{"compound": "La4Pd12Ag", "space_group": "Im-3m", "method": "DFT (r2SCAN)", "interband ε_2 at 0.5 eV": 17, "interband ε_2 at 0.75 eV": 12, "interband ε_2 at 1 eV": 12, "interband ε_2 at 1.25 eV": 14, "interband ε_2 at 1.5 eV": 21, "interband ε_2 at 2 eV": 19}
{"compound": "rhombohedral Y3MgCu8", "space_group": "R3m", "method": "DFT (r2SCAN)", "interband ε_2 at 3 eV": 11, "interband ε_2 at 5 eV": 6.4}
{"compound": "orthorhombic ZrAgSn", "space_group": "Pnma", "method": "DFT (r2SCAN)", "interband ε_2 at 0.5 eV": 35, "interband ε_2 at 0.75 eV": 29, "interband ε_2 at 1 eV": 28, "interband ε_2 at 1.25 eV": 26, "interband ε_2 at 1.5 eV": 21, "interband ε_2 at 2 eV": 17}
{"compound": "monoclinic Mg6In2Ga", "space_group": "C2/m", "method": "DFT (r2SCAN)", "interband ε_2 at 0.5 eV": 163, "interband ε_2 at 0.75 eV": 105, "interband ε_2 at 1 eV": 82, "interband ε_2 at 1.25 eV": 49, "interband ε_2 at 1.5 eV": 36, "interband ε_2 at 2 eV": 17}
{"compound": "tetragonal SrBi2Cu2O4Se2", "space_group": "I4/mmm", "method": "r2SCAN+rVV10", "interband ε_2 at 3 eV": 1.2, "interband ε_2 at 5 eV": 6.0}
{"compound": "hexagonal RaTl3", "space_group": "P63/mmc", "method": "DFT (r2SCAN)", "interband ε_2 at 3 eV": 8.1, "interband ε_2 at 5 eV": 4.8}
{"compound": "tetragonal HfPt2Au", "space_group": "P4/mmm", "method": "DFT (r2SCAN)", "interband ε_2 at 3 eV": 16, "interband ε_2 at 5 eV": 15}
{"compound": "tetragonal BaAg6Se4", "space_group": "I4/mmm", "method": "DFT (r2SCAN)", "interband ε_2 at 0.5 eV": 3.8, "interband ε_2 at 0.75 eV": 3.8, "interband ε_2 at 1 eV": 4.0, "interband ε_2 at 1.25 eV": 4.7, "interband ε_2 at 1.5 eV": 3.2, "interband ε_2 at 2 eV": 7.0}
{"compound": "orthorhombic ZrPdAl2", "space_group": "Cmcm", "method": "DFT (r2SCAN)", "interband ε_2 at 0.5 eV": 20, "interband ε_2 at 0.75 eV": 19, "interband ε_2 at 1 eV": 24, "interband ε_2 at 1.25 eV": 30, "interband ε_2 at 1.5 eV": 27, "interband ε_2 at 2 eV": 24}
{"compound": "ScAgSn", "space_group": "P63mc", "method": "DFT (r2SCAN)", "interband ε_2 at 0.5 eV": 4.2, "interband ε_2 at 0.75 eV": 21, "interband ε_2 at 1 eV": 18, "interband ε_2 at 1.25 eV": 16, "interband ε_2 at 1.5 eV": 24, "interband ε_2 at 2 eV": 26}
{"compound": "Y6As5", "space_group": "C2/m", "method": "r2SCAN+rVV10", "interband ε_2 at 3 eV": 8.4, "interband ε_2 at 5 eV": 8.6}
{"compound": "tetragonal La2MgAg3Sn4", "space_group": "P-4m2", "method": "DFT (r2SCAN)", "interband ε_2 at 3 eV": 15, "interband ε_2 at 5 eV": 6.0}
{"compound": "orthorhombic BaAlSn", "space_group": "Pnma", "method": "DFT (r2SCAN)", "interband ε_2 at 3 eV": 17, "interband ε_2 at 5 eV": 5.5}
{"compound": "tetragonal CaIr2Al2", "space_group": "P4/mbm", "method": "DFT (r2SCAN)", "interband ε_2 at 3 eV": 9.3, "interband ε_2 at 5 eV": 6.2}
{"compound": "tetragonal SrRhN", "space_group": "P42/mmc", "method": "DFT (r2SCAN)", "interband ε_2 at 3 eV": 9.0, "interband ε_2 at 5 eV": 3.2}
{"compound": "orthorhombic CaPd2Al", "space_group": "Pmmn", "method": "DFT (r2SCAN)", "interband ε_2 at 0.5 eV": 62, "interband ε_2 at 0.75 eV": 58, "interband ε_2 at 1 eV": 30, "interband ε_2 at 1.25 eV": 21, "interband ε_2 at 1.5 eV": 19, "interband ε_2 at 2 eV": 9.1}